Calculated properties

| compound | symmetry | method | remark | result |
|---|---|---|---|---|
| rhombohedral Au2Ca2Ba3Te2 | R-3m, #166 | r²SCAN+rVV10 | - | cell volume V (hexagonal axes, Z = 3) 1021 Å³ |
| monoclinic Tl4Ni7P6O24 | Cm, #8 | r²SCAN+U | - | cell volume V 1002 Å³; number of formula units Z 2; volume per atom 12.22 Å³ |
| orthorhombic Zr2FeNaO6 | Amm2, #38 | PET-OMat-S (machine-learned potential) | not the ground state | cell volume V 287.7 Å³; number of formula units Z 2; volume per atom 14.39 Å³ |
| LuInAl2As4 | P4/mmm | DFT (r2SCAN) | - | cell volume V 167.6 Å³; number of atoms in the cell 8 |
| NaY7Si8 | Pmmn | DFT (r2SCAN) | - | cell volume V (Z = 2) 701.4 Å³ |
| orthorhombic NiYBO4 | Pnma, #62 | r²SCAN+U | - | cell volume V 272.4 Å³; number of atoms in the cell 28 |
| monoclinic Ni6Pd | C2/m, #12 | PET-OMat-S (machine-learned potential) | - | cell volume V 160.9 Å³; number of atoms in the cell 14 |
| tetragonal plutonium oxybromide (PuOBr) | P4/nmm, #129 | r²SCAN+rVV10 | - | cell volume V 119.9 Å³; number of formula units Z 2; volume per atom 19.99 Å³ |
| hexagonal Sc2O | P6_3mc, #186 | DFT-LDA | - | cell volume V (Z = 2) 88.34 Å³ |
| rhombohedral BaTiO3 | R3m | PET-OMAD-S (machine-learned potential) | - | cell volume V (hexagonal axes) 191.7 Å³; number of atoms in the cell 15; volume per atom 12.78 Å³ |
| cubic Zr3MgC | Pm-3m, #221 | DFT (PBEsol) | - | cell volume V 94.49 Å³; number of formula units Z 1 |
| tetragonal Ni3ScMg2 | P4/mmm, #123 | hybrid DFT (HSE06) | - | cell volume V (6 atoms) 86.88 Å³ |
| hexagonal HfLa3Sb5 | P6_3/mcm, #193 | DFT (r2SCAN) | - | cell volume V (Z = 2) 518.0 Å³ |
| tetragonal CuSmP2 | I4/mmm, #139 | DFT (r2SCAN) | - | cell volume V (Z = 4) 281.6 Å³ |
| monoclinic Au3NaS2 | C2/m, #12 | PET-MAD-S 1.6 (machine-learned potential) | - | cell volume V 562.6 Å³; number of formula units Z 4 |
| Ra4BiAsO | I4mm | DFT (r2SCAN) | - | cell volume V (14 atoms) 548.0 Å³; volume per atom 39.14 Å³ |